DFT results

monoclinic Ca₂YAu₆ (space group #12) by r2SCAN (remark: elastically unstable) → elastic constant (C44) 0.5 GPa, elastic constant (C55) 33.9 GPa, elastic constant (C66) 6.7 GPa, elastic constant (C15) -11.0 GPa, elastic constant (C25) -7.4 GPa, elastic constant (C35) 1.5 GPa